Computed values

formula; theory; result
P-31m calcium metaantimonate (10-12) with a Fd-3m LaNi₂(100) overlayer; r2SCAN+rVV10; "shortest nearest-neighbor distance across the interface 2.00 Å; interface dipole -1.17 eV"
R-3m RbTmO₂(0001) with an Im-3m tungsten(110) overlayer; r2SCAN+rVV10; "shortest nearest-neighbor distance across the interface 3.74 Å; interface dipole 3.47 eV"
P-3m1 MgO₂H₂(0001) with a P6₃/mmc Ti₂AlC(0001) overlayer, lattice match 2; r2SCAN+rVV10; "shortest nearest-neighbor distance across the interface 2.17 Å; interface dipole 4.43 eV"
P-4m2 AlGaAs₂(001) [zincblende (100)] with a F-43m cadmium sulfide (100) overlayer, lattice match 4; r2SCAN+rVV10; distance between the closest film and substrate atoms 2.35 Å
Pnma neodymium scandate (001) with a Fm-3m gold(110) overlayer; r2SCAN+rVV10; "shortest nearest-neighbor distance across the interface 2.15 Å; interface dipole 0.784 eV"
I4/mmm MoSi2(001) on P3221 CaIr2P2(10-10); r2SCAN+rVV10; "shortest nearest-neighbor distance across the interface 2.24 Å; interface dipole 1.18 eV"
Fm-3m Rh2P(110) on Fd-3m MgAl2O4(110); r2SCAN+rVV10; "shortest nearest-neighbor distance across the interface 2.22 Å; interface dipole 0.53 eV"
R-3c scandium borate (10-14) with a C2/c Cu₆Sn₅(100) overlayer; r2SCAN+rVV10; "shortest nearest-neighbor distance across the interface 1.99 Å; interface dipole 0.46 eV"
P-6m2 tungsten carbide (10-10) with a P-62m tantalum nitride (11-20) overlayer; r2SCAN+rVV10; shortest nearest-neighbor distance across the interface 2.13 Å
R-3m MgAl₂Se₄(0001) with a P6₃/mmc zirconium(0001) overlayer; r2SCAN+rVV10; "shortest nearest-neighbor distance across the interface 2.70 Å; interface dipole 0.84 eV"
P-4m2 AlGaAs2(001) [zincblende (100)] on Fm-3m NdN(100); r2SCAN+rVV10; "shortest nearest-neighbor distance across the interface 1.95 Å; interface dipole 2.12 eV"
Fm-3m TiC(100) on C2/m In2Ge2O7(010); r2SCAN+rVV10; "shortest nearest-neighbor distance across the interface 2.10 Å; interface dipole -0.47 eV"